Computed values

Formula; Space group; Theory; Unit cell volume [Å³]; Number of atoms in the cell
ZnPb₄S₃Se₂; I4mm, no. 107; HSE06; 529.1; 20